Simulation summary

Within r2SCAN, RhP3O9 [Cc, No. 9] is found to have a spontaneous polarization of 0.5 μC cm⁻², an upper limit of the energy barrier to polarisation reversal of 1.1 meV atom⁻¹, a potential-well depth of the polar phase (upper limit) of 1.1 meV atom⁻¹ and an E_nonpolar − E_polar of 1.1 meV atom⁻¹.